Simulation summary

Within r²SCAN, tetragonal CaCrFeC2 (calcium chromium iron carbide) (I-4m2, No. 119) is found to have a mean Bader effective charge QB of Ca of 1.41 e, a mean Bader effective charge QB of Cr of 1.05 e, a mean Bader effective charge QB of Fe of 0.56 e and a mean Bader effective charge QB of C of -1.51 e.
Within r²SCAN, Nd6Pd13Zn4 (Im-3m) is found to have a mean Bader effective charge QB of Nd of 1.56 e, a mean Bader effective charge QB of Pd of -0.76 e and a mean Bader effective charge QB of Zn of 0.14 e.
Within r²SCAN, Sc2Ni12Ge7 (P-6) is found to have a mean Bader effective charge QB of Sc of 1.62 e, a mean Bader effective charge QB of Ni of -0.16 e and a mean Bader effective charge QB of Ge of -0.18 e.
Within r²SCAN, cubic Cu4Se3 (copper selenide) (Fd-3m, No. 227) is found to have a mean Bader effective charge QB of Cu of 0.48 e and a mean Bader effective charge QB of Se of -0.65 e.
Within r²SCAN, monoclinic Eu2RhH7 (europium rhodium hydride) (C2/c, No. 15) is found to have a mean Bader effective charge QB of Eu of 1.52 e, a mean Bader effective charge QB of Rh of 0.09 e and a mean Bader effective charge QB of H of -0.45 e.
rhombohedral intermetallic Ca2Ir3Al (R-3m, No. 166) was studied in r²SCAN, where its mean Bader effective charge QB of Ca equals 1.34 e, its mean Bader effective charge QB of Ir equals -1.51 e and its mean Bader effective charge QB of Al equals 1.86 e.
orthorhombic intermetallic ScZrCu2 (Cmcm, No. 63) was studied in r²SCAN, where its mean Bader effective charge QB of Sc equals 1.44 e, its mean Bader effective charge QB of Zr equals 1.28 e and its mean Bader effective charge QB of Cu equals -1.36 e.
Within r²SCAN, cubic intermetallic ZrPtAuZn (F-43m, No. 216) is found to have a mean Bader effective charge QB of Zr of 1.85 e, a mean Bader effective charge QB of Pt of -1.30 e, a mean Bader effective charge QB of Au of -0.98 e and a mean Bader effective charge QB of Zn of 0.43 e.
Within r²SCAN, TlBa2YF8 (I-4m2) is found to have a mean Bader effective charge QB of Tl of 0.87 e, a mean Bader effective charge QB of Ba of 1.72 e, a mean Bader effective charge QB of Y of 2.43 e and a mean Bader effective charge QB of F of -0.84 e.
tetragonal Mn2VF6 (manganese vanadium fluoride) (P42/mnm, No. 136) was studied in r2SCAN+U, where its mean Bader effective charge QB of Mn equals 1.66 e, its mean Bader effective charge QB of V equals 1.63 e and its mean Bader effective charge QB of F equals -0.83 e.
tetragonal Pd8Al17Si4 (palladium aluminum silicide) (I41/a, No. 88) was studied in r²SCAN, where its mean Bader effective charge QB of Pd equals -3.05 e, its mean Bader effective charge QB of Al equals 1.56 e and its mean Bader effective charge QB of Si equals -0.53 e.
Mg3Mn2Si4O14 (C2/c) was studied in r2SCAN+U, where its mean Bader effective charge QB of Mg equals 1.78 e, its mean Bader effective charge QB of Mn equals 1.84 e, its mean Bader effective charge QB of Si equals 3.33 e and its mean Bader effective charge QB of O equals -1.59 e.
FeTaSe4 (P2/m) was studied in r2SCAN+rVV10, where its mean Bader effective charge QB of Fe equals 1.11 e, its mean Bader effective charge QB of Ta equals 1.89 e and its mean Bader effective charge QB of Se equals -0.75 e.
Within r2SCAN+U, monoclinic LaTi6O12 (lanthanum titanium oxide) (Cm, No. 8) is found to have a mean Bader effective charge QB of La of 2.26 e, a mean Bader effective charge QB of Ti of 2.22 e and a mean Bader effective charge QB of O of -1.30 e.
Within r²SCAN, monoclinic intermetallic SrAu4Zn (C2/m, No. 12) is found to have a mean Bader effective charge QB of Sr of 1.49 e, a mean Bader effective charge QB of Au of -0.49 e and a mean Bader effective charge QB of Zn of 0.47 e.
Within r2SCAN+rVV10, monoclinic Rb2PbSb2 (rubidium lead antimonide) (C2/m, No. 12) is found to have a mean Bader effective charge QB of Rb of 0.73 e, a mean Bader effective charge QB of Pb of 0.06 e and a mean Bader effective charge QB of Sb of -0.76 e.
Within r2SCAN+rVV10, monoclinic C13H9NOS (P21, No. 4) is found to have a mean Bader effective charge QB of C of 0.13 e, a mean Bader effective charge QB of H of 0.07 e, a mean Bader effective charge QB of O of -1.20 e, a mean Bader effective charge QB of N of -1.28 e and a mean Bader effective charge QB of S of 0.22 e.
hexagonal intermetallic PuAgSn (P63/mmc, No. 194) was studied in r²SCAN, where its mean Bader effective charge QB of Pu equals 1.10 e, its mean Bader effective charge QB of Ag equals -0.54 e and its mean Bader effective charge QB of Sn equals -0.56 e.
monoclinic C17H19ClN2S (Pc, No. 7) was studied in r2SCAN+rVV10, where its mean Bader effective charge QB of C equals 0.05 e, its mean Bader effective charge QB of H equals 0.12 e, its mean Bader effective charge QB of N equals -1.31 e, its mean Bader effective charge QB of S equals 0.18 e and its mean Bader effective charge QB of Cl equals -0.77 e.
Within r²SCAN, monoclinic RbCoHfS3 (rubidium cobalt hafnium sulfide) (P21/m, No. 11) is found to have a mean Bader effective charge QB of Rb of 0.83 e, a mean Bader effective charge QB of Co of 0.55 e, a mean Bader effective charge QB of Hf of 2.17 e and a mean Bader effective charge QB of S of -1.19 e.
Within r²SCAN, tetragonal Ba2Mn3Bi2O2 (barium manganese bismuth oxide) (I4/mmm, No. 139) is found to have a mean Bader effective charge QB of Ba of 1.42 e, a mean Bader effective charge QB of Mn of 0.84 e, a mean Bader effective charge QB of Bi of -1.25 e and a mean Bader effective charge QB of O of -1.44 e.
La4Pd9Al24 (P-1) was studied in r²SCAN, where its mean Bader effective charge QB of La equals 1.25 e.
Within r2SCAN+rVV10, monoclinic Ba8As3P2 (P2/m, No. 10) is found to have a mean Bader effective charge QB of Ba of 1.24 e, a mean Bader effective charge QB of As of -1.88 e and a mean Bader effective charge QB of P of -1.93 e.
Within r2SCAN+rVV10, monoclinic K2AgInCl6 (potassium silver indium chloride) (P21/c, No. 14) is found to have a mean Bader effective charge QB of K of 0.87 e, a mean Bader effective charge QB of Ag of 0.65 e, a mean Bader effective charge QB of In of 1.72 e and a mean Bader effective charge QB of Cl of -0.69 e.
ZrTe5 (Cm) was studied in r2SCAN+rVV10, where its mean Bader effective charge QB of Zr equals 1.69 e and its mean Bader effective charge QB of Te equals -0.34 e.
Within r²SCAN, orthorhombic intermetallic HfTi5Pd6 (Cmmm, No. 65) is found to have a mean Bader effective charge QB of Hf of 1.49 e, a mean Bader effective charge QB of Ti of 1.23 e and a mean Bader effective charge QB of Pd of -1.28 e.
orthorhombic Ca2SnSe4 (calcium tin selenide) (Pbam, No. 55) was studied in r2SCAN+rVV10, where its mean Bader effective charge QB of Ca equals 1.50 e, its mean Bader effective charge QB of Sn equals 1.40 e and its mean Bader effective charge QB of Se equals -1.10 e.
Within r²SCAN, orthorhombic intermetallic MoRhCu (Imm2, No. 44) is found to have a mean Bader effective charge QB of Mo of 0.73 e, a mean Bader effective charge QB of Rh of -0.61 e and a mean Bader effective charge QB of Cu of -0.11 e.
BaLaPt10 (Pmmm) was studied in r²SCAN, where its mean Bader effective charge QB of Ba equals 1.36 e, its mean Bader effective charge QB of La equals 1.81 e and its mean Bader effective charge QB of Pt equals -0.32 e.
Within r²SCAN, cubic intermetallic WCo7 (Fm-3m, No. 225) is found to have a mean Bader effective charge QB of W of 0.61 e and a mean Bader effective charge QB of Co of -0.09 e.
stannite-type copper cobalt germanium sulfide was studied in r²SCAN, where its mean Bader effective charge QB of Cu equals 0.55 e, its mean Bader effective charge QB of Co equals 0.90 e, its mean Bader effective charge QB of Ge equals 1.33 e and its mean Bader effective charge QB of S equals -0.83 e.
Within r²SCAN, cubic intermetallic ScRhCuAl (F-43m, No. 216) is found to have a mean Bader effective charge QB of Sc of 1.56 e, a mean Bader effective charge QB of Rh of -2.08 e, a mean Bader effective charge QB of Cu of -0.80 e and a mean Bader effective charge QB of Al of 1.31 e.